According to r2SCAN, Sr6GaGe (space group Pmm2) has a unit-cell volume of 355.4 Å³ and a number of atoms in the cell of 8.
At the PBE+U level, VCuGe$_2$O$_6$ (space group C2/c, monoclinic) shows a cell volume V of 478.8 Å³ and a number of atoms in the cell of 40.
According to r2SCAN, ZnCaK$_2$F$_6$ (space group Fm$\bar{3}$m, cubic) has a volume of the conventional unit cell of 602.8 Å³, a number of atoms in the cell of 40 and a volume per atom of 15.07 Å³.
At the r2SCAN level, Ru$_5$Nb$_2$TiB$_2$ (space group P4/mbm, tetragonal) shows a unit-cell volume (20 atoms) of 259.2 Å³.